DFT results

compound, space group, theory, remark, result
Al3YGe3, "P63/mmc, No. 194", r2SCAN, -, unit-cell volume 305.3 Å³; number of formula units Z 2; volume per atom 21.81 Å³
TaLi2SbO6, "R-3, No. 148", PBE, -, volume of the unit cell (hexagonal axes) 324.1 Å³; number of atoms in the cell 30; volume per atom 10.80 Å³
TaSe2, "P63/mmc, No. 194", vdW-DF-cx, -, volume of the unit cell (6 atoms) 127.4 Å³
ZB InAs, -, HSE06+D3, -, unit cell volume (Z = 4) 218.6 Å³
Mg2In2IBr3Cl2, Fmmm, MACE-MPA-0 (machine-learned potential), -, volume of the conventional unit cell 1191 Å³; number of atoms in the cell 40; volume per atom 29.78 Å³
Al4CoPt2, "P4/mmm, No. 123", PBEsol, -, volume of the unit cell (Z = 1) 102.8 Å³
ZnZr, "R-3m, No. 166", r2SCAN, -, unit-cell volume (hexagonal axes) 1090 Å³; number of formula units Z 30; volume per atom 18.17 Å³
Al2PN, R3m, PBEsol, -, "unit cell volume (hexagonal axes, 12 atoms) 179.4 Å³"
ordered In0.4Ga0.6P, "R3m, No. 160", PBEsol, -, unit-cell volume (hexagonal axes) 665.3 Å³; number of atoms in the cell 30
CdO, "I4/m, No. 87", r2SCAN, -, unit-cell volume (Z = 8) 309.0 Å³
RuCaO3, "Pnma, No. 62", PBE, -, volume of the unit cell (20 atoms) 232.0 Å³
AlGaPd, "F-43m, No. 216", r2SCAN, -, cell volume V 205.4 Å³; number of atoms in the cell 12
TlKGe, "P-6m2, No. 187", r2SCAN+rVV10, -, unit cell volume (Z = 1) 98.23 Å³; volume per atom 32.74 Å³
Ca2PdAu3In2, P3m1, HSE06, -, cell volume V (Z = 1) 176.4 Å³
InMnLa3S7, "P63, No. 173", MACE-MPA-0 (machine-learned potential), not the ground state, unit cell volume 580.4 Å³; number of atoms in the cell 24; volume per atom 24.18 Å³
Al4Cs6O9, "R-3m, No. 166", r2SCAN, -, "unit-cell volume (hexagonal axes, Z = 3) 1102 Å³"
HgBa2S5, "Pnma, No. 62", SCAN, -, unit-cell volume 894.4 Å³; number of atoms in the cell 32
CaTiO3, Imma, r2SCAN, -, unit cell volume 223.8 Å³; number of formula units Z 4; volume per atom 11.19 Å³
Y2NCl3, "C2/c, No. 15", PBE, -, volume of the unit cell 535.2 Å³; number of formula units Z 4
WMg2Ca2Sb2O12, "C2/m, No. 12", r2SCAN, -, volume of the unit cell (Z = 2) 497.0 Å³
Cu2O5Se, "C2/m, No. 12", r2SCAN+rVV10, -, unit cell volume (32 atoms) 396.5 Å³
Pb3SO6, "Cmcm, No. 63", rev-vdW-DF2, -, cell volume V (Z = 4) 724.2 Å³
NaAlO2, I-42d, r2SCAN, -, unit-cell volume (16 atoms) 193.9 Å³
Pb2Au2Cu2Zr3, "Amm2, No. 38", optB88-vdW, -, volume of the conventional unit cell 359.2 Å³; number of atoms in the cell 18
massicot (PbO), -, r2SCAN+rVV10, -, conventional cell volume 153.8 Å³; number of formula units Z 4; volume per atom 19.22 Å³
chalcopyrite GaCuSe2, -, r2SCAN, -, unit cell volume 349.0 Å³; number of atoms in the cell 16
OsZrAs, "P-62m, No. 189", r2SCAN, -, unit cell volume (9 atoms) 148.9 Å³
Ga4BaSi3, "P4/mmm, No. 123", r2SCAN, -, conventional cell volume 163.2 Å³; number of atoms in the cell 8; volume per atom 20.40 Å³
RuMgK2H6, "P-3m1, No. 164", rev-vdW-DF2, -, conventional cell volume (Z = 1) 146.5 Å³
B2 AlIr, "Pm-3m, No. 221", PBE, -, volume of the conventional unit cell (2 atoms) 27.44 Å³
AuRbCl4, "C2/c, No. 15", revTPSS, -, conventional cell volume 770.6 Å³; number of atoms in the cell 24
Mn6Ti2NaO13, "R-3, No. 148", PBE+U, -, "cell volume (hexagonal axes, 66 atoms) 771.5 Å³; volume per atom 11.69 Å³"